r2SCAN meta-GGA predicts that Au2RhIn (space group P4/mmm) has an interband contribution to ε2 at 0.5 eV of 25, an interband contribution to ε2 at 0.75 eV of 21, an interband contribution to ε2 at 1 eV of 28, an interband contribution to ε2 at 1.25 eV of 27, an interband contribution to ε2 at 1.5 eV of 22 and an interband contribution to ε2 at 2 eV of 16. GGA-PBEsol gives Nb2CuCS2 (space group P3m1) (at p = 10 GPa) a min. optical phonon freq. at Γ (imag. as negative) of 104.3 cm^-1. r2SCAN meta-GGA predicts that Y4RhBi (space group P2_1/m) has a plasma frequency ωp of 1.82 eV, a Fermi-surface rms average of vF of 2.24 ×10⁵ m/s, a figure of merit ρ0λ of 37.0 ×10⁻¹⁶ Ω m², a ħω_p,min of 1.75 eV, an ωp,max of 1.86 eV and a ρλ along the most favorable axis of 33.6 ×10⁻¹⁶ Ω m². r2SCAN meta-GGA gives Pt9ZnGa2 (space group P4/mmm) a N(EF) including spin-orbit coupling of 0.76 per eV per atom. r²SCAN+rVV10 predicts that C18H17BrO4 (space group P-1) has a formation energy of -0.17 eV atom⁻¹. r²SCAN+U, with HSE06's ε∞ gives Bi2FeGaO6 (space group Pc) a maximum piezoelectric voltage constant g33 of 134.1 mV m/N, a maximum thickness-extensional electromechanical coupling k_t² of 39.2 %, a maximum thickness-shear electromechanical coupling coefficient k² of 66.4 % and a maximum piezoelectric energy-harvesting FOM (e31,f)²/(ε_0ε_r) of 72.3 GPa. r2SCAN meta-GGA predicts that Ba2Ag3ZnIn4 (space group P-4m2) has an EFG tensor eigenvalue Vzz for Ba of 2.57 ×10²¹ V/m², a Ba-site field-gradient asymmetry parameter of 0.02, a Ba quadrupolar coupling magnitude of 14.6 MHz, a highest-frequency Ba NQR line of 7.32 MHz, an EFG tensor eigenvalue Vzz for Zn of -0.67 ×10²¹ V/m² and a Zn-site field-gradient asymmetry parameter of 0.00. r2SCAN meta-GGA predicts that a MgCu6Al6(110) slab (space group Immm) has a surface energy of 1.34 J m⁻². HSE06 hybrid DFT gives MgZn2Fe3O8 (space group R-3m) a computed VBM–CBM gap of 0.00 eV. r²SCAN+rVV10 with HSE06 band edges gives monolayer gallium selenide stacked on monolayer In2Se3-tet (remark: this method failed a lab check: barrier for holes) a band offset VBM(In2Se3-tet) − VBM(GaSe) of 0.861 eV. r²SCAN+U shifted to the HSE06 gap gives NiV2O6 (space group P-31m) a long-wavelength refractive index of 2.87, an optical dielectric constant of 8.23, a n at 589 nm of 3.29, a zero-frequency electronic birefringence Δn(0) of 0.303, a birefringence Δn at 589 nm of 0.430 and a direct-transition absorption onset at α = 1 × 10⁴ cm⁻¹ of 2.63 eV. QSGW with the vertex gives Zn2TeSe (space group R3m) an Eg (QSGW with vertex corrections) of 1.99 eV and an Eg^dir (QSGW + vertex) of 1.99 eV. Experiment gives ZnSe0.5Te0.5 (alloy, F-43m) a band gap of 2.12 eV.